Calculated properties

We ran r2SCAN+U on NaLi2Fe(CO3)(PO4) (P21, #4) and found that its electrons per atom (filled shells, Fe 3d) is 6.2, its band centre from the valence band top (filled shells, Fe 3d) is -3.22 eV, its electrons per atom (filled shells, C 2p) is 1.4, its band centre from the valence band top (filled shells, C 2p) is -7.28 eV, its electrons per atom (filled shells, P 3p) is 1.1 and its band centre from the valence band top (filled shells, P 3p) is -6.77 eV.

When potassium tetracyanopalladate (P21/c, #14) is calculated with DFT-r2SCAN, the mean electron mass is 2.30 electron masses.